First-principles data

According to DFT (r2SCAN), BaIn$_2$GaGe (space group Imm2, #44) has a Ge 4p partial density of states at the Fermi level per eV per Ge atom of 0.15.
According to DFT (r2SCAN), ScZrFeSi$_2$ (space group C2/m, #12) has a Sc 3d partial density of states at the Fermi level per eV per Sc atom of 0.82, a Zr 4d partial density of states at the Fermi level per eV per Zr atom of 0.50, a Fe 3d partial density of states at the Fermi level per eV per Fe atom of 0.65 and a Si 3p partial density of states at the Fermi level per eV per Si atom of 0.12.
At the DFT (r2SCAN) level, Hf3Rh2Cu (space group P4/mmm) shows a Hf 5d partial density of states at the Fermi level per eV per Hf atom of 0.76, a Rh 4d partial density of states at the Fermi level per eV per Rh atom of 0.47 and a Cu 3d partial density of states at the Fermi level per eV per Cu atom of 0.20.
According to DFT (r2SCAN), SrPd2Sn2 (space group P21/m) has a Sr 4d partial density of states at the Fermi level per eV per Sr atom of 0.45, a Pd 4d partial density of states at the Fermi level per eV per Pd atom of 0.26, a Sn 5s partial density of states at the Fermi level per eV per Sn atom of 0.059 and a Sn 5p partial density of states at the Fermi level per eV per Sn atom of 0.57.
According to DFT (r2SCAN), Mn$_2$Pd$_6$Au (space group Fmmm, #69) has a Mn 3d partial density of states at the Fermi level per eV per Mn atom of 0.14, a Pd 4d partial density of states at the Fermi level per eV per Pd atom of 0.51 and an Au 5d partial density of states at the Fermi level per eV per Au atom of 0.16.
At the DFT (r2SCAN) level, Y$_4$MnZn (space group P$\bar{1}$, #2) shows an Y 4d partial density of states at the Fermi level per eV per Y atom of 0.81, a Mn 3d partial density of states at the Fermi level per eV per Mn atom of 0.53 and a Zn 3d partial density of states at the Fermi level per eV per Zn atom of 0.009.
At the DFT (r2SCAN) level, SrPdGe3 (space group I4mm) shows a Sr 4d partial density of states at the Fermi level per eV per Sr atom of 0.20, a Pd 4d partial density of states at the Fermi level per eV per Pd atom of 0.22, a Ge 4s partial density of states at the Fermi level per eV per Ge atom of 0.052 and a Ge 4p partial density of states at the Fermi level per eV per Ge atom of 0.35.
According to r2SCAN+U, LaZnNiFeO6 (space group Cm) has a La 5d partial density of states at the Fermi level per eV per La atom of 0.002, a La 4f partial density of states at the Fermi level per eV per La atom of 0.002, a Zn 3d partial density of states at the Fermi level per eV per Zn atom of 0.002, a Ni 3d partial density of states at the Fermi level per eV per Ni atom of 0.039, a Fe 3d partial density of states at the Fermi level per eV per Fe atom of 0.063 and an O 2p partial density of states at the Fermi level per eV per O atom of 0.046.
At the DFT (r2SCAN) level, Y$_3$Ni$_2$PdIn$_3$ (space group P$\bar{6}$2m, #189) shows an Y 4d partial density of states at the Fermi level per eV per Y atom of 0.99, a Ni 3d partial density of states at the Fermi level per eV per Ni atom of 0.50, a Pd 4d partial density of states at the Fermi level per eV per Pd atom of 0.19, an In 5s partial density of states at the Fermi level per eV per In atom of 0.025 and an In 5p partial density of states at the Fermi level per eV per In atom of 0.77.
According to DFT (r2SCAN), MnFeAs$_4$ (space group P2/m, #10) has a Mn 3d partial density of states at the Fermi level per eV per Mn atom of 0.19, a Fe 3d partial density of states at the Fermi level per eV per Fe atom of 0.11, an As 4s partial density of states at the Fermi level per eV per As atom of 0.005 and an As 4p partial density of states at the Fermi level per eV per As atom of 0.046.
According to DFT (r2SCAN), Ni$_2$MnGa (space group I4/mmm, #139) has a Ni 3d partial density of states at the Fermi level per eV per Ni atom of 0.33, a Mn 3d partial density of states at the Fermi level per eV per Mn atom of 0.27, a Ga 4s partial density of states at the Fermi level per eV per Ga atom of 0.044 and a Ga 4p partial density of states at the Fermi level per eV per Ga atom of 0.29.
At the DFT (r2SCAN) level, Y3Ni2Sn2 (space group Immm) shows an Y 4d partial density of states at the Fermi level per eV per Y atom of 0.44, a Ni 3d partial density of states at the Fermi level per eV per Ni atom of 0.34, a Sn 5s partial density of states at the Fermi level per eV per Sn atom of 0.011 and a Sn 5p partial density of states at the Fermi level per eV per Sn atom of 0.40.
At the DFT (r2SCAN) level, Sr2RhHfO6 (space group C2/m) shows a Sr 4d partial density of states at the Fermi level per eV per Sr atom of 0.048, a Rh 4d partial density of states at the Fermi level per eV per Rh atom of 2.08, a Hf 5d partial density of states at the Fermi level per eV per Hf atom of 0.026 and an O 2p partial density of states at the Fermi level per eV per O atom of 0.26.
At the DFT (r2SCAN) level, Mg$_3$Pd$_4$In$_4$ (space group Immm, #71) shows a Pd 4d partial density of states at the Fermi level per eV per Pd atom of 0.18, an In 5s partial density of states at the Fermi level per eV per In atom of 0.12 and an In 5p partial density of states at the Fermi level per eV per In atom of 0.45.
At the DFT (r2SCAN) level, Pd$_2$CuZn (space group P4/mmm, #123) shows a Pd 4d partial density of states at the Fermi level per eV per Pd atom of 0.092, a Cu 3d partial density of states at the Fermi level per eV per Cu atom of 0.11 and a Zn 3d partial density of states at the Fermi level per eV per Zn atom of 0.005.
At the DFT (r2SCAN) level, Mg$_4$IrIn$_3$ (space group P4/mmm, #123) shows an Ir 5d partial density of states at the Fermi level per eV per Ir atom of 0.37, an In 5s partial density of states at the Fermi level per eV per In atom of 0.096 and an In 5p partial density of states at the Fermi level per eV per In atom of 0.43.
According to DFT (r2SCAN), BaCu2P4 (space group Fddd) has a Ba 5d partial density of states at the Fermi level per eV per Ba atom of 0.079, a Cu 3d partial density of states at the Fermi level per eV per Cu atom of 0.042 and a P 3p partial density of states at the Fermi level per eV per P atom of 0.10.
At the DFT (r2SCAN) level, Sc2CrGaC (space group P4/mmm) shows a Sc 3d partial density of states at the Fermi level per eV per Sc atom of 0.47, a Cr 3d partial density of states at the Fermi level per eV per Cr atom of 0.67, a Ga 4s partial density of states at the Fermi level per eV per Ga atom of 0.028, a Ga 4p partial density of states at the Fermi level per eV per Ga atom of 0.31 and a C 2p partial density of states at the Fermi level per eV per C atom of 0.16.
According to DFT (r2SCAN), Zr$_3$Co$_2$Sn$_3$ (space group Cmcm, #63) has a Zr 4d partial density of states at the Fermi level per eV per Zr atom of 1.03, a Co 3d partial density of states at the Fermi level per eV per Co atom of 1.02, a Sn 5s partial density of states at the Fermi level per eV per Sn atom of 0.019 and a Sn 5p partial density of states at the Fermi level per eV per Sn atom of 0.17.
At the DFT (r2SCAN) level, NiAgZn4 (space group C2/m) shows a Ni 3d partial density of states at the Fermi level per eV per Ni atom of 0.54, an Ag 4d partial density of states at the Fermi level per eV per Ag atom of 0.029 and a Zn 3d partial density of states at the Fermi level per eV per Zn atom of 0.006.
According to DFT (r2SCAN), Sr3Ag3Sn (space group C2/m) has a Sr 4d partial density of states at the Fermi level per eV per Sr atom of 0.45, an Ag 4d partial density of states at the Fermi level per eV per Ag atom of 0.035, a Sn 5s partial density of states at the Fermi level per eV per Sn atom of 0.026 and a Sn 5p partial density of states at the Fermi level per eV per Sn atom of 0.68.
According to DFT (r2SCAN), Ba$_3$Pd$_4$P$_4$ (space group C2/m, #12) has a Ba 5d partial density of states at the Fermi level per eV per Ba atom of 0.35, a Pd 4d partial density of states at the Fermi level per eV per Pd atom of 0.44 and a P 3p partial density of states at the Fermi level per eV per P atom of 0.56.
At the DFT (r2SCAN) level, Ag$_3$Zn$_4$Al$_2$ (space group C2/m, #12) shows an Ag 4d partial density of states at the Fermi level per eV per Ag atom of 0.060, a Zn 3d partial density of states at the Fermi level per eV per Zn atom of 0.008 and an Al 3p partial density of states at the Fermi level per eV per Al atom of 0.35.
According to DFT (r2SCAN), Hf$_4$BN$_2$ (space group Cmcm, #63) has a Hf 5d partial density of states at the Fermi level per eV per Hf atom of 0.40, a B 2p partial density of states at the Fermi level per eV per B atom of 0.096 and a N 2p partial density of states at the Fermi level per eV per N atom of 0.068.
At the DFT (r2SCAN) level, TiIr5Ga4 (space group P4/mmm) shows a Ti 3d partial density of states at the Fermi level per eV per Ti atom of 0.72, an Ir 5d partial density of states at the Fermi level per eV per Ir atom of 0.55, a Ga 4s partial density of states at the Fermi level per eV per Ga atom of 0.061 and a Ga 4p partial density of states at the Fermi level per eV per Ga atom of 0.11.
According to DFT (r2SCAN), Ta$_2$RuPd$_6$ (space group C2/m, #12) has a Ta 5d partial density of states at the Fermi level per eV per Ta atom of 0.86, a Ru 4d partial density of states at the Fermi level per eV per Ru atom of 1.22 and a Pd 4d partial density of states at the Fermi level per eV per Pd atom of 0.37.
According to DFT (r2SCAN), Y2Pd4ZnGa3 (space group P-4m2) has an Y 4d partial density of states at the Fermi level per eV per Y atom of 0.82, a Pd 4d partial density of states at the Fermi level per eV per Pd atom of 0.22, a Zn 3d partial density of states at the Fermi level per eV per Zn atom of 0.012, a Ga 4s partial density of states at the Fermi level per eV per Ga atom of 0.042 and a Ga 4p partial density of states at the Fermi level per eV per Ga atom of 0.55.
At the DFT (r2SCAN) level, Sr$_2$Cu$_4$GeP$_3$ (space group P$\bar{4}$m2, #115) shows a Sr 4d partial density of states at the Fermi level per eV per Sr atom of 0.18, a Cu 3d partial density of states at the Fermi level per eV per Cu atom of 0.20, a Ge 4s partial density of states at the Fermi level per eV per Ge atom of 0.033, a Ge 4p partial density of states at the Fermi level per eV per Ge atom of 0.50 and a P 3p partial density of states at the Fermi level per eV per P atom of 0.44.
At the DFT (r2SCAN) level, TiFeAl5 (space group P4/mmm) shows a Ti 3d partial density of states at the Fermi level per eV per Ti atom of 0.91, a Fe 3d partial density of states at the Fermi level per eV per Fe atom of 0.94 and an Al 3p partial density of states at the Fermi level per eV per Al atom of 0.16.
According to DFT (r2SCAN), Sc$_4$GeC$_2$Sb (space group P$\bar{6}$m2, #187) has a Sc 3d partial density of states at the Fermi level per eV per Sc atom of 0.40, a Ge 4s partial density of states at the Fermi level per eV per Ge atom of 0.017, a Ge 4p partial density of states at the Fermi level per eV per Ge atom of 0.34, a C 2p partial density of states at the Fermi level per eV per C atom of 0.015, a Sb 5s partial density of states at the Fermi level per eV per Sb atom of 0.014 and a Sb 5p partial density of states at the Fermi level per eV per Sb atom of 0.31.
According to r2SCAN+rVV10, Y$_2$TeSe (space group P6$_3$/mmc, #194) has an Y 4d partial density of states at the Fermi level per eV per Y atom of 0.47, a Te 5s partial density of states at the Fermi level per eV per Te atom of 0.004, a Te 5p partial density of states at the Fermi level per eV per Te atom of 0.037 and a Se 4p partial density of states at the Fermi level per eV per Se atom of 0.027.
According to DFT (r2SCAN), luzonite Cu$_3$AsS$_4$ has a Cu 3d partial density of states at the Fermi level per eV per Cu atom of 0.033, an As 4s partial density of states at the Fermi level per eV per As atom of 0.014, an As 4p partial density of states at the Fermi level per eV per As atom of 0.002 and a S 3p partial density of states at the Fermi level per eV per S atom of 0.034.